First-principles data

crystal & symmetry & theory & remark & net moment [μB/formula unit] \\
\hline
CuCdSn$_{2}$O$_{6}$ & R3 & DFT-PBEsol & doubtful: the run may have ended in a false, metastable or unconverged electronic or spin state & 0.00 \\
Bi$_{2}$MnTe$_{4}$ & R$\bar{3}$m & optB88-vdW & in its own antiferromagnetic order & 0.00 \\
NiScAlS$_{4}$ & P2/c & HSE06+D3 & - & 0.00 \\
V$_{4}$S$_{7}$ & P2$_{1}$/m & DFT-r2SCAN & the magnetic order is undecided & 6.00 \\
Cu$_{2}$ZnGeTe$_{4}$ & I$\bar{4}$ & HSE06+D3 & - & 0.00 \\
TiTa$_{2}$C$_{2}$ & C2/c & DFT-r2SCAN & - & 0.00 \\
CoZn & C2221 & DFT-r2SCAN & - & 1.7 \\
Ba$_{2}$ThS$_{6}$ & P4$_{2}$/nmc & DFT-PBE & - & 0.00 \\
TcPdAs$_{6}$ & Pn$\bar{3}$ & revTPSS & - & 0.00 \\
LiY$_{2}$O$_{3}$ & Immm & DFT-r2SCAN & - & 0.00 \\
Co4Ru3Al & Cm & DFT-PBEsol & another spin order may be lower & 4.60 \\
CrPdAg$_{2}$ & P4/mmm & DFT-PBEsol & another spin order may be lower & 4.23 \\
La$_{2}$MoN$_{2}$O$_{2}$ & P$\bar{6}$m2 & LAK & another spin order may be lower & 1.29 \\
Y2CoIn8 & P4/mmm & DFT-r2SCAN & the magnetic order is undecided & 0.00 \\
BaSrBi$_{2}$OSe$_{4}$ & P2$_{1}$/m & DFT-r2SCAN & - & 0.00 \\
LiCuMgCrO4 & P2/m & r2SCAN+U & - & 0.00 \\